compound  symmetry  functional  remark  result
CaS₄Sn₂Sr  P2/m  r2SCAN+SOC  -  unit cell volume (8 atoms) 203.1 Å³
CrF₅Li₂O  Cm  revPBE0  -  conventional cell volume 215.0 Å³; number of formula units Z 2; volume per atom 11.95 Å³
LaInSe2  R-3m  PET-OMat-S (machine-learned potential)  -  volume of the unit cell (hexagonal axes, Z = 3) 386.8 Å³
AlZn₃  P-1  PET-OMat-S (machine-learned potential)  -  volume of the conventional unit cell (Z = 1) 62.81 Å³; volume per atom 15.70 Å³
Ca₂MgPd₂  Immm  DFT-r2SCAN  -  conventional cell volume (10 atoms) 226.5 Å³
MgO₄Zn₃  P3m1  DFT-PBEsol  -  cell volume 94.89 Å³; number of formula units Z 1; volume per atom 11.86 Å³
MgS₄SeZn₄  R3m  PBEsol+D3  -  volume of the conventional unit cell (hexagonal axes) 610.4 Å³; number of formula units Z 3
BaIn₂P₂  P6₃/mmc  DFT-r2SCAN  -  cell volume 281.2 Å³; number of atoms in the cell 10
BaORb₂Te  P2₁2₁2₁  HSE06+D3  -  unit-cell volume (20 atoms) 624.0 Å³
CoIrSi₂  Pmn2₁  PET-OMat-S (machine-learned potential)  -  unit cell volume 105.8 Å³; number of formula units Z 2; volume per atom 13.22 Å³
Ge₂ScZn₂  I4/mmm  DFT-PBEsol  -  cell volume V 172.2 Å³; number of formula units Z 2; volume per atom 17.22 Å³
BaPbWO6  P312  LDA+U  -  unit cell volume (9 atoms) 143.5 Å³
HfSb₂  C2/m  DFT-r2SCAN  -  unit cell volume (12 atoms) 300.4 Å³
CsNaO₄Os  I-4  PET-OMat-S (machine-learned potential)  -  volume of the unit cell 343.8 Å³; number of formula units Z 2
HgO₄S  F-43m  MACE-MPA-0 (machine-learned potential)  -  unit cell volume (24 atoms) 632.2 Å³
tetragonal S₂Si  -  r2SCAN+rVV10  -  unit cell volume (12 atoms) 260.4 Å³
Ga₂GeSnY₃  Cm  BEEF-vdW  -  cell volume V (14 atoms) 331.8 Å³; volume per atom 23.70 Å³
MnTaZr₂  Immm  HISS  -  unit-cell volume (Z = 2) 147.3 Å³
Ti6NiAl  Pm-3  DFT-PBEsol  -  cell volume 122.1 Å³; number of formula units Z 1
O₄TiZr  Pc  PET-MAD-S 1.6 (machine-learned potential)  -  unit cell volume 131.6 Å³; number of atoms in the cell 12
PdSb₃Sr  I4mm  AM05  -  conventional cell volume (Z = 2) 270.2 Å³
AlCdCuTe₃  Cm  DFT-HSE06  -  unit-cell volume (Z = 2) 360.4 Å³
F₆MnSn  P-1  MACE-MPA-0 (machine-learned potential)  not the ground state  volume of the conventional unit cell (8 atoms) 133.0 Å³; volume per atom 16.63 Å³
BaMg  Cmcm  DFT-PBEsol  -  unit cell volume 321.2 Å³; number of atoms in the cell 8; volume per atom 40.15 Å³
MgIn3  Pm-3m  DFT (LDA)  -  conventional cell volume (Z = 1) 90.57 Å³
InB3N4  Cm  PET-OMat-S (machine-learned potential)  -  unit cell volume 141.0 Å³; number of atoms in the cell 16
B19 TiPt  Pmma  DFT-r2SCAN  -  cell volume V 61.84 Å³; number of formula units Z 2; volume per atom 15.46 Å³
CoNiPt₂  P2/m  DFT-r2SCAN  -  unit cell volume 53.85 Å³; number of formula units Z 1
Br₄CuGa  P2/m  PET-OMat-S+D3(BJ) (machine-learned potential)  -  volume of the conventional unit cell (Z = 1) 147.3 Å³; volume per atom 24.56 Å³
CaF₄Sr  P4/mmm  DFT-PBE  -  unit cell volume 92.02 Å³; number of formula units Z 1
Ca₂Co  C2/m  r2SCAN+rVV10  -  cell volume 358.6 Å³; number of formula units Z 4
AlGa₃Se₆  R3  DFT-PBEsol  -  unit-cell volume (hexagonal axes, 30 atoms) 632.1 Å³; volume per atom 21.07 Å³